Computed values

* ditantalum pentoxide (Ta2O5) (space group Cm), CB electrons: r2SCAN with spin–orbit coupling S (300 K, doping 1e+18 cm⁻³) -651 uV/K, S (300 K, doping 1e+19 cm⁻³) -453 uV/K, S (300 K, doping 1e+20 cm⁻³) -264 uV/K, S (300 K, doping 1e+21 cm⁻³) -107 uV/K
* FePd3Pt4 (space group I4/mmm): r2SCAN unscreened plasma frequency 5.31 eV, rms electron group velocity at EF 4.91 ×10⁵ m/s, interconnect figure of merit ρλ 10.3 ×10⁻¹⁶ Ω m², lowest plasma frequency ωp 4.14 eV, maximum plasma frequency 5.80 eV, ρλ product along the best axis 8.79 ×10⁻¹⁶ Ω m²
* CrF6HgMo (space group P-31c): r2SCAN+U volume per atom 21.8 A^3/atom
* C15H15O2RuS (space group P-1): r2SCAN+rVV10 Ru-site Vzz 11.4 ×10²¹ V/m², Ru-site field-gradient asymmetry parameter 0.88, Ru quadrupolar coupling magnitude 127 MHz, highest zero-field quadrupole resonance frequency of the Ru nuclei 34.3 MHz, S-site Vzz 15.9 ×10²¹ V/m², S-site field-gradient asymmetry parameter 0.53
* N2TeTh2 (space group I4/mmm): r2SCAN+rVV10 theoretical density 9.41 g/cm³, decomposition energy ΔEd (compound minus competing phases) -360 meV/atom, cohesive energy per atom 7.08 eV per atom [measured: density = 9.44 g/cm³ (U2N2Sb type, X-ray density, X-ray diffraction)]
* K4O5Se2V2 (space group C2/m): r2SCAN density of states effective mass for electrons 2.2 m₀, effective density of states for electrons at T = 300 K 8.3e+19 cm^-3, CB1–CB2 separation 0.69 eV, effective mass of a hole (m*h) 3.7 m₀, m*_DOS,h 5.4 m₀, effective density of states at the valence band edge at 300 K 3.1e+20 cm^-3
* Co2Sn2Zr (space group Pmmn): r2SCAN ρλ figure of merit along the worst transport axis 299 ×10⁻¹⁶ Ω m²
* AgPPd (space group F-43m): rMS-RPBEl average DOS within approximately ±0.2 eV of the Fermi level 0.527 states/eV per atom, Fermi velocity averaged over the Fermi surface 7.498 10⁵ m/s